Calculated properties

Calculations on IrNiRu2Cu2 (C2/m, monoclinic) with DFT (PBEsol) yield a formation energy of 0.1 eV per atom.
With r2SCAN meta-GGA, we obtain for BaCe(PO4)2 (C2/c, monoclinic) a field gradient Vzz (P) of -0.67 ×10²¹ V/m² and a field gradient's asymmetry (P) of 0.81.
Calculations on AuCd-type MoPt with r2SCAN meta-GGA yield a superconducting temperature at other mu star (0.10) of 0.80 K and a superconducting temperature at other mu star (0.16) of 0.00 K.
With r2SCAN meta-GGA, we obtain for In2Te (R-3m, rhombohedral) (remark: without LO-TO splitting) a highest zone-center phonon frequency of 123 cm⁻¹.